First-principles data

## half-Heusler ScPdSb (space group F-43m), Te on Sb's site, in the growth that favours it most
r2SCAN with HSE06 band edges results
remark: further charges may be stable
formation energy at the VBM for charge state +1: 0.37 eV
formation energy at the VBM for charge state 0: 0.81 eV

## Cu8Ga2Al (space group C2/m)
r²SCAN results
lattice vibrational free energy at 50 K: 31 meV atom⁻¹
lattice vibrational free energy at 100 K: 28 meV atom⁻¹
lattice vibrational free energy at 200 K: 10 meV atom⁻¹
lattice vibrational free energy at 298 K: -19 meV atom⁻¹
lattice vibrational free energy at 600 K: -151 meV atom⁻¹
lattice vibrational free energy at 1000 K: -384 meV atom⁻¹

## Sr$_{2}$NiPdS$_{4}$ (space group C2/m), on the lattice of Sr2NiPdSe4
evGW@r2SCAN results
theoretical smallest direct gap: 1.413 eV

## C$_{12}$H$_{8}$Cu$_{3}$N$_{14}$O$_{6}$ (space group P-1)
HSE06 results
largest sphere-integrated Cu moment magnitude: 0.70 μ_B

## Mo2Pb3Sb (space group Fmm2), on the lattice of Mo2Sn3Sb
PET-OMat-S (machine-learned potential) results
lowest optical phonon frequency at Γ (imaginary shown as negative): 68.60 cm^-1

## LiAgO (space group I4/mmm)
r²SCAN results
E$_{hull}$: 0.0 meV atom⁻¹
cohesive energy (E$_{coh}$): 3.55 eV per atom
density: 5.49 g/cm³

## Sr4Th3PuN8 (space group R-3m)
r²SCAN results
valence-band effective DOS at 300 K: 9.3e+18 per cm³
energy separation to the next valence band of the same spin: 0.14 eV
ΔE to VB top of opposite spin: 0.50 eV

## TiNbAl6 (space group Cmmm)
PBEsol results
electronic density of states near the Fermi level (within about 0.4 eV): 0.325 states/eV per atom
G$_{VRH}$: 102.1 GPa
polycrystalline Young's modulus (Hill): 239.7 GPa
VRH Poisson's ratio: 0.174
polycrystalline P-wave velocity: 8.019 km s⁻¹
transverse acoustic velocity v$_{T}$ in polycrystalline form: 5.038 km s⁻¹